Task: estimate the r²SCAN+rVV10 result for K₂CaMgBi₂ (space group #115).
Answer: volume of the conventional unit cell 217.5 Å³ and number of atoms in the cell 6

Q: What does PET-MAD-S 1.6 (machine-learned potential) give for Mo2GaC MAX phase (space group P63/mmc)?
A: The volume of the conventional unit cell (8 atoms) is 106.3 Å³.

Task: estimate the r²SCAN+D3(BJ) result for AsS₂ (space group #12).
Answer: volume of the conventional unit cell 513.4 Å³ and number of atoms in the cell 24

Q: What does r2SCAN meta-GGA give for Ta₃N₄ (space group #63)?
A: The volume of the conventional unit cell (28 atoms) is 303.0 Å³.